Q: What does r²SCAN with HSE06 band edges give for a V(O) center in orthorhombic NbO4Sc (Pnc2, #30) (crystallographic site 4c, frac. coords. [0.19, 0.21, 0.29]) (remark: further charges may be stable)?
A: The emission linewidth at 300 K for hole capture by the +1 charge state is 0.65 eV.